DFT results

1. lanthanum copper oxysulfide in P4/nmm, No. 129: the study of doping limits (r2SCAN, against HSE06's band edges) n-type doping limit below the conduction-band bottom 1.999 eV, p-type doping limit above the valence-band top -0.27 eV
2. HfRaO3 in Pm-3m, No. 221: the study of doping limits (r2SCAN, against HSE06's band edges) n-type doping limit below the conduction-band bottom -0.28 eV, p-type doping limit above the valence-band top 0.78 eV
3. zinc-blende magnesium selenide in F-43m, No. 216: the study of doping limits (r2SCAN, against HSE06's band edges) n-type doping limit below the conduction-band bottom -0.75 eV, p-type doping limit above the valence-band top 0.32 eV, higher doping limit 0.32 eV
4. Cd6Sr11Sb12 in C2/m, No. 12: the study of doping limits (r2SCAN, against HSE06's band edges) n-type doping limit below the conduction-band bottom 0.153 eV, p-type doping limit above the valence-band top -0.14 eV